Sr2ZnN2 [I4/mmm] / PET-OMAD-S (machine-learned potential) / cell volume 185.2 Å³ / number of formula units Z 2 / volume per atom 18.52 Å³
tetragonal technetium aluminum silicide (TcAlSi) [P4/nmm] / HSEsol / cell volume (Z = 2) 78.48 Å³
Ag2CdI4 [I-42m] / LDA+SOC / cell volume 473.6 Å³ / number of atoms in the cell 14
tetragonal strontium iridium nickel phosphide (SrIrNiP2) [I-4m2] / DFT (LDA) / cell volume (10 atoms) 170.0 Å³ / volume per atom 17.00 Å³
monoclinic Zn2HgGe3As6 [C2] / DFT-r2SCAN / cell volume (Z = 2) 563.6 Å³
monoclinic Li3AlGa2S3Se3 [Cm] / r2SCAN+D3(BJ) / cell volume 414.4 Å³ / number of atoms in the cell 24
tetragonal bismuth oxide (BiO2) [I41/amd] / PET-OMat-S (machine-learned potential) / cell volume 217.9 Å³ / number of atoms in the cell 12 / volume per atom 18.15 Å³
orthorhombic ordered InP0.6Sb0.4 [Imm2] / DFT-r2SCAN / cell volume 583.9 Å³ / number of atoms in the cell 20